Simulation summary

With r2SCAN, we obtain for cubic Ti6AuIn in Pm-3, No. 200 a Ti 3d PDOS at E_F (states/eV/Ti atom) of 1.07, an Au 5d PDOS at E_F (states/eV/Au atom) of 0.088, an In 5s PDOS at E_F (states/eV/In atom) of 0.019 and an In 5p PDOS at E_F (states/eV/In atom) of 0.21.

With r2SCAN+U, we obtain for monoclinic NiAuF5 in C2/c, No. 15 a magnetic moment of 0.00 μB per atom.

Calculations on monoclinic FeNiPd4 in C2/m, No. 12 with r2SCAN yield a bulk elastic modulus of 179 GPa.

With PBEsol, we obtain for orthorhombic GaB2P3 in Imm2, No. 44 (remark: doubtful) a ⟨ε_∞⟩ of 10.66 and a static refractive index n(0) averaged over directions of 3.265.

Calculations on monoclinic YBiIn2O6 in P21/m, No. 11 with r2SCAN+rVV10 yield a ρ_calc of 7.84 g/cm³ and a cohesive energy of 5.17 eV per atom.

In the lab, unstrained FeS (phase not stated) shows a band gap of 0.1 eV. Calculations on tetragonal FeS in P4/nmm, No. 129 (+2% uniaxial strain along [100]) with r2SCAN-L yield a calculated electronic band gap of 0.00 eV.

Calculations on orthorhombic La2CoNi2 in Immm, No. 71 with r2SCAN + spin-orbit coupling yield an orbital contribution to the La magnetic moment with spins oriented along the a axis of -0.004 μ_B, an orbital contribution to the Co magnetic moment with spins oriented along the a axis of 0.081 μ_B, an orbital contribution to the Ni magnetic moment with spins oriented along the a axis of 0.029 μ_B, an orbital contribution to the La magnetic moment with spins oriented along the c axis of -0.003 μ_B, an orbital contribution to the Co magnetic moment with spins oriented along the c axis of 0.075 μ_B and an orbital contribution to the Ni magnetic moment with spins oriented along the c axis of 0.034 μ_B.

Calculations on orthorhombic Hg2ZnS3 in Cmc21, No. 36 with r2SCAN yield a magnetic moment of 0.00 μB per atom.

With HSEsol, we obtain for orthorhombic Cs2Sb in Pnma, No. 62 a calculated electronic band gap of 0.78 eV.

With r2SCAN, we obtain for Ca2LaRuO6 in P21/c an elastic tensor component C44 of 49.7 GPa, an elastic tensor component C55 of 47.4 GPa, an elastic tensor component C66 of 63.5 GPa, an elastic tensor component C15 of -0.6 GPa, an elastic tensor component C25 of 25.5 GPa and an elastic tensor component C35 of -13.8 GPa.

Calculations on orthorhombic ordered HgS0.4Se0.6 in Imm2, No. 44 with LDA (remark: doubtful: it includes the strain energy of another functional's geometry) yield a formation energy from the elements of -0.23 eV per atom.

With r2SCAN+rVV10 shifted to the HSE06 gap, we obtain for orthorhombic KLiThTe3 in Cmcm, No. 63 a refractive index n_a at 589 nm of 3.10, a RI at 589 nm (along b) of 2.72 and an index of refraction for c-polarized light (589 nm) of 2.94.

With r2SCAN+rVV10, we obtain for rhombohedral BiScSe2 in R-3m, No. 166 an interband imaginary permittivity ε″ at 0.5 eV of 0.00, an interband imaginary permittivity ε″ at 0.75 eV of 0.06, an interband imaginary permittivity ε″ at 1 eV of 1.1, an interband imaginary permittivity ε″ at 1.25 eV of 2.1, an interband imaginary permittivity ε″ at 1.5 eV of 4.5 and an interband imaginary permittivity ε″ at 2 eV of 11.

Calculations on monoclinic Ag3Po2Cl2 in C2/m, No. 12 with r2SCAN+rVV10 yield a reflectance (λ = 450 nm) of 35 %, a reflectance (λ = 550 nm) of 29 %, a reflectance (λ = 633 nm) of 27 % and a reflectance (λ = 650 nm) of 27 %.

Calculations on CB electrons in n = 3 Ruddlesden–Popper Sr4Ti3O10 with HSE06 + spin-orbit coupling yield a Seebeck coefficient at 600 K and a carrier concentration of 1e+18 cm⁻³ of -594 μV K⁻¹, a Seebeck coefficient at 600 K and a carrier concentration of 1e+19 cm⁻³ of -396 μV K⁻¹, a Seebeck coefficient at 600 K and a carrier concentration of 1e+20 cm⁻³ of -201 μV K⁻¹ and a Seebeck coefficient at 600 K and a carrier concentration of 1e+21 cm⁻³ of -58 μV K⁻¹.

With r2SCAN+U shifted to the HSE06 gap, we obtain for triclinic Fe3(P2O7)2 in P1, No. 1 a long-wavelength limit of the optical refractive index n_∞ of 1.75, a clamped-ion dielectric permittivity ε(∞) of 3.05, a 589 nm refractive index of 1.75, a Δn (long-wavelength limit) of 0.125, a birefringence at a wavelength of 589 nm of 0.136 and a direct absorption edge (α = 1 μm⁻¹) of 1.59 eV.

With r2SCAN shifted to the HSE06 gap, we obtain for triclinic Au3ScO6 in P-1, No. 2 a principal refractive index at 589 nm (41° from a) of 2.14, a n (λ = 589 nm, E at 37° to c) of 2.66 and a refractive index for 589 nm light polarised at an angle of 40° to the b-axis of 2.73.

With HSE06 + spin-orbit coupling, we obtain for holes in B1 BaSe a largest ratio of power factor to scattering time at 300 K of 18 ×10¹⁰ W/(m K² s), a largest ratio of power factor to scattering time at 600 K of 50 ×10¹⁰ W/(m K² s) and a largest ratio of power factor to scattering time at 900 K of 83 ×10¹⁰ W/(m K² s).

Calculations on tetragonal SrCe2Se2F4 in I4/mmm, No. 139 with r2SCAN yield a formation energy from the elements of -3.57 eV per atom.

Calculations on Ba3WO6 in P1 with r2SCAN yield a calculated minimum direct band gap of 3.37 eV and a calculated E_gap with SO coupling of 3.32 eV.

With HSE06 + spin-orbit coupling, we obtain for electrons in Sr2GeS4 in P21/m a Seebeck coefficient at 600 K and a carrier concentration of 1e+18 cm⁻³ of -620 μV K⁻¹, a Seebeck coefficient at 600 K and a carrier concentration of 1e+19 cm⁻³ of -423 μV K⁻¹, a Seebeck coefficient at 600 K and a carrier concentration of 1e+20 cm⁻³ of -235 μV K⁻¹ and a Seebeck coefficient at 600 K and a carrier concentration of 1e+21 cm⁻³ of -89 μV K⁻¹.

With r2SCAN+rVV10, we obtain for hexagonal LaMg3Bi3 in P63/m, No. 176 a density-of-states mass of conduction electrons of 2.4 mₑ, a conduction band effective density of states N_c at 300 K of 9.6e+19 cm⁻³, an energy of the next conduction band above the lowest one of 0.00 eV, a hole mass of 0.26 mₑ, an effective hole mass for density of states calculations of 0.41 mₑ and a valence-band effective DOS at 300 K of 6.5e+18 cm⁻³.

Calculations on TaCoOs in P63/mmc with r2SCAN yield a magnetic moment of 0.00 μB per atom.

Calculations on the cubic SiGe(110)/cubic Y2O3(110) interface with r2SCAN+rVV10 yield an ideal work of separation (W_sep) of 1.87 J/m², a shortest interatomic distance across the interface of 1.68 Å and an interfacial dipole energy of 2.57 eV.